Simulation summary

Pt2Ni in Cmcm was studied in PBEsol, where its mass per unit volume equals 18.20 g/cm³, its ⟨dNN⟩ equals 2.628 Å, its lattice parameter along the a axis equals 3.733 Å, its unit cell dimension b equals 11.44 Å, its c equals 3.837 Å and its average nearest-neighbor distance at the 12-coordinate Pt site equals 2.688 Å.
Within r2SCAN+rVV10, OF2 in No. 44 is found to have a mass per unit volume of 2.15 g/cm³, an energy relative to competing phases of 88 meV atom⁻¹ and a cohesive energy of 1.56 eV per atom.
Within r2SCAN, Sc5Zr4N10 in No. 12 is found to have a mass per unit volume of 5.25 g/cm³, an energy relative to competing phases of 45 meV atom⁻¹, a cohesive energy of 6.77 eV per atom and a N(EF) of 0.12 per eV per atom.
LiTaNb2N4 in No. 51 was studied in r2SCAN, where its mass per unit volume equals 8.83 g/cm³, its energy relative to competing phases equals 6 meV atom⁻¹, its cohesive energy equals 6.57 eV per atom and its N(EF) equals 0.05 per eV per atom.
amorphous InSe (atomic ratio In:Se = 9:91) was studied in r2SCAN+rVV10, where its mass density ρm equals 4.488 g/cm³, its E-modulus equals 14.268 GPa, its mean number of nearest neighbours equals 2.308 and its average distance between bonded atoms equals 2.461 Å.
Co(IO3)4 in P21 was studied in r2SCAN+U, where its mass per unit volume equals 5.09 g/cm³ and its energy relative to competing phases equals 102 meV atom⁻¹.
Within r2SCAN, Gd7TmMo12O48 in No. 8 is found to have a mass per unit volume of 4.52 g/cm³ and an energy relative to competing phases of 10 meV atom⁻¹.
Mn5FeCr6N12 in P4mm was studied in r2SCAN, where its mass per unit volume equals 6.21 g/cm³, its energy relative to competing phases equals 24 meV atom⁻¹, its cohesive energy equals 4.80 eV per atom and its N(EF) equals 0.18 per eV per atom.
Within r2SCAN+U, Mn3Nb6O11 in No. 164 is found to have a mass per unit volume of 6.08 g/cm³ and an energy relative to competing phases of -39 meV atom⁻¹.
Sr5Ge2 in No. 15 was studied in r2SCAN, where its mass per unit volume equals 3.64 g/cm³, its energy relative to competing phases equals 46 meV atom⁻¹, its cohesive energy equals 2.90 eV per atom and its N(EF) equals 0.24 per eV per atom.
amorphous SbTeSe (atomic ratio Sb:Te:Se = 40:28:32) was studied in r2SCAN+rVV10 (remark: a learned potential made the glass), where its dens. equals 5.53 g/cm³.
Within r2SCAN, Ba2MgPoO6 in No. 225 is found to have a mass per unit volume of 7.03 g/cm³, an energy relative to competing phases of -71 meV atom⁻¹ and a cohesive energy of 4.79 eV per atom.